Q: What does r2SCAN+D3(BJ)-ATM give for RbLiBr2 in Immm (at 6 GPa)?
A: The static k value is 4.7.

Task: estimate the MACE-MPA-0 (machine-learned potential) result for orthorhombic Nb₃TiCN₂ in Immm, orthorhombic.
Answer: minimum optical phonon frequency ω_min at the Γ point (imaginary modes negative) 145.0 cm⁻¹

Q: What does DFT-r2SCAN give for antiperovskite Er₃InN?
A: The unscreened free-carrier plasma energy ħω_p is 3.33 eV, the lowest bulk plasmon energy is 0.76 eV, the interband threshold energy E_ib is 1.16 eV, the width of the transparent region above the plasmon frequency is 0.40 eV, the solar absorptance α_s (opaque) is 52 % and the VLT (10 nm film) is 20 %.

Task: estimate the DFT-r2SCAN result for triclinic Co₃NiSi₄ in P1, triclinic.
Answer: D_calc 6.75 g/cm³, signed distance to the hull of all other phases (positive above) 57 meV atom⁻¹, cohesive energy (E_coh) 5.11 eV per atom and DOS at E_F 0.35 per eV per atom